Simulation summary

[r2SCAN] Ga2CuRh4Y (P4/mmm): volume = 15 Å³/atom
[r2SCAN+rVV10] cubic VH2(110) deposited on tetragonal Ti5Se4(100): ideal work of separation = 0.916 J/m2, shortest nearest-neighbor distance across the interface = 1.94 angstrom, junction contact potential = 0.423 eV
[r2SCAN] V3PdN (Cmcm): D(EF) = 0.65 per eV per atom
[r2SCAN+rVV10] C4H4Br2O2 (Pbca): size of the Br NMR quadrupolar coupling CQ = 570 MHz, highest ν_NQR(Br) = 285 MHz
[HISS] C10H14O4Pt (P-1): theoretical min. direct gap = 4.163 eV
[PBEsol] Al2In4AsPSb4 (C2), 3 GPa: lowest zone-center optical phonon frequency (negative if imaginary) = 29.91 cm^-1
[r2SCAN] IrAlSr2S5 (P2/c): theoretical bandgap = 1.8 eV
[MACE-MPA-0 (machine-learned potential)] CuNiSr2Sb2 (P-6m2), -1.2% equibiaxial strain in (0001): strain energy per atom = 3.009 meV atom⁻¹, mean in-plane stress σ∥ (positive = tensile) = -1.574 GPa